Calculated properties

We ran rev-vdW-DF2 on ε-InSe (uniaxial [0001] strain of -1%) and found that its lowest zone-center optical phonon frequency (negative if imaginary) is 17.27 cm-1. When hexagonal ordered Ta0.75Nb0.25N (P-6m2, hexagonal) is calculated with DFT (PBEsol), the lowest zone-center optical phonon frequency (negative if imaginary) is 107.6 cm-1. When AlB3N3Sb (R3m) is calculated with DFT (r2SCAN), the lowest zone-center optical phonon frequency (negative if imaginary) is -50.93 cm-1. We ran CHGNet 0.3.0 (machine-learned potential) on trigonal Pb2SnSTe2 (P3m1, trigonal) (P = 6 GPa) and found that its lowest zone-center optical phonon frequency (negative if imaginary) is 31.02 cm-1. When PdAg5 (Cmmm) (+1.6% biaxial strain in the (100) plane) is calculated with hybrid DFT (HSE06), the lowest zone-center optical phonon frequency (negative if imaginary) is 84.06 cm-1. When orthorhombic HfO2 (Pmn21, orthorhombic) ([100], [010] shear strain component = +2.25%) is calculated with DFT (r2SCAN), the lowest zone-center optical phonon frequency (negative if imaginary) is 116.1 cm-1, the mean high-frequency relative permittivity is 4.689 and the polarization-averaged long-wavelength refractive index is 2.166. In experiments on unstrained HfO2 (phase not stated), the electronic permittivity is 4 (from refractive index squared) and the refractive index is 1.95 (infrared). We ran DFT (r2SCAN) on InGa2As3 (P63mc) and found that its lowest zone-center optical phonon frequency (negative if imaginary) is 32.88 cm-1, its κl,avg (300 K) is 18.58 W/(m·K), its κph(300 K) perpendicular to the c axis is 20.91 W/(m·K) and its average lattice thermal conductivity of the isotopically pure crystal at 300 K is 18.80 W/(m·K). We ran hybrid DFT (HSE06) on tetragonal CaLa2Zn (P4/mmm, tetragonal) (-1.6% (100) biaxial strain) and found that its lowest zone-center optical phonon frequency (negative if imaginary) is 79.15 cm-1. We ran DFT (r2SCAN) on triclinic K4PdP2S8 (P-1, triclinic) and found that its lowest zone-center optical phonon frequency (negative if imaginary) is 41.67 cm-1. We ran DFT (PBEsol) on trigonal Mg2TiO4 (P-3m1, trigonal) and found that its lowest zone-center optical phonon frequency (negative if imaginary) is 89.91 cm-1, its mean high-frequency relative permittivity is 3.513, its polarization-averaged long-wavelength refractive index is 1.874 and its optical anisotropy Δn (ne − no) is 0.068. When Mg2TiO4 (cubic, Fd-3m) is measured, the refractive index is 1.959 (at 589 nm). We ran DFT (PBEsol) on orthorhombic ordered Ta0.5Nb0.5Bi (Pmm2, orthorhombic) (+1% (010) biaxial strain) and found that its lowest zone-center optical phonon frequency (negative if imaginary) is 38.56 cm-1. We ran DFT (LDA) on cubic ScAlO3 (Pm-3m, cubic) and found that its lowest zone-center optical phonon frequency (negative if imaginary) is -264.2 cm-1. When rhombohedral Sc8AsP3Te4 (R-3m, rhombohedral) is calculated with DFT (PBEsol), the lowest zone-center optical phonon frequency (negative if imaginary) is 81.50 cm-1. We ran DFT (PBEsol) on orthorhombic TiRu2IrAl2 (Cmmm, orthorhombic) and found that its lowest zone-center optical phonon frequency (negative if imaginary) is 122.4 cm-1, its EPC constant λ is 0.225 and its electron mean free path (EMFP) at 300 K is 17.54 nm. When rhombohedral ZnPb3S3Se (R3m, rhombohedral) is calculated with DFT (r2SCAN), the lowest zone-center optical phonon frequency (negative if imaginary) is -50.10 cm-1. When monoclinic Sr6S5Se (C2/m, monoclinic) (+1.5% (001) biaxial strain) is calculated with DFT (r2SCAN), the lowest zone-center optical phonon frequency (negative if imaginary) is 93.80 cm-1.